Q: What does Stillinger-Weber (force field) give for ZnS (zinc sulphide) in R3m?
A: The unit cell volume (hexagonal axes, Z = 12) is 473.7 Å³.

Q: What does r2SCAN+rVV10 give for barium copper arsenide (BaCuAs) in I41md?
A: The unit cell volume (Z = 4) is 293.6 Å³.

Q: What does DFT (r2SCAN) give for scandium tantalum nitride (ScTa2N2) in R-3m?
A: The unit cell volume (hexagonal axes, Z = 3) is 186.3 Å³.

Task: estimate the DFT (r2SCAN) result for MgCdIn2As2Te2 in Pmn21.
Answer: unit cell volume 500.5 Å³ and number of atoms in the cell 16

Task: estimate the DFT (r2SCAN) result for ordered TiGa0.5Al0.5 in P4/mmm.
Answer: unit cell volume 62.84 Å³ and number of atoms in the cell 4

Task: estimate the DFT (r2SCAN) result for yttrium cobalt germanide (YCo3Ge2) in P6/mmm.
Answer: unit cell volume (6 atoms) 85.74 Å³ and volume per atom 14.29 Å³

Task: estimate the DFT (r2SCAN) result for intermetallic Mn2Bi3 in R-3c.
Answer: unit cell volume (hexagonal axes, 30 atoms) 796.5 Å³ and volume per atom 26.55 Å³

Q: What does PET-MAD-S 1.6 (machine-learned potential) give for intermetallic LiYRhBi in F-43m?
A: The unit cell volume (Z = 4) is 307.4 Å³.